Ti2CS MAX phase was studied in r2SCAN, where its cell volume (8 atoms) equals 99.68 Å³.
Sr6InSbO2 [Fm-3m] was studied in PBE, where its cell volume V equals 1113 Å³ and its number of atoms in the cell equals 40.
Hg5Zn2Te7 [I-4m2] was studied in rev-vdW-DF2, where its unit cell volume (28 atoms) equals 972.6 Å³.
Ag2Cu [I4/mmm, #139] was studied in HSE06, where its volume of the unit cell equals 95.20 Å³, its number of formula units Z equals 2 and its volume per atom equals 15.87 Å³.
HfNAt [Pmmn, #59] was studied in PET-MAD-S 1.6+D3(BJ) (machine-learned potential), where its volume of the conventional unit cell (Z = 2) equals 147.3 Å³.
Within r2SCAN+rVV10, PtC10N2H8Br2Cl2 [P-1, #2] is found to have a volume of the unit cell of 316.5 Å³ and a number of formula units Z of 1.
Within r2SCAN+rVV10, 1T-NiTe2 [P-3m1] is found to have a unit cell volume of 67.78 Å³ and a number of formula units Z of 1.
Within HSE06, NaYSe2 [R-3m] is found to have a unit-cell volume (hexagonal axes) of 307.7 Å³, a number of atoms in the cell of 12 and a volume per atom of 25.64 Å³.
Within r2SCAN, CoRhAl3 [P3m1, #156] is found to have a conventional cell volume of 71.73 Å³ and a number of formula units Z of 1.
Within r2SCAN, YRuSb [Pnma] is found to have a unit cell volume (Z = 4) of 253.3 Å³.
Within PBE, GaAl2BN4 [P1, #1] (remark: doubtful: the cells may differ in a second way, such as a distortion that only some of them made, so their differences needn't come from the stated change) is found to have a conventional cell volume of 162.2 Å³ and a number of formula units Z of 2.
Y8CuSc7O16(O2)8 [Cm] was studied in r2SCAN, where its unit cell volume equals 1133 Å³ and its number of formula units Z equals 2.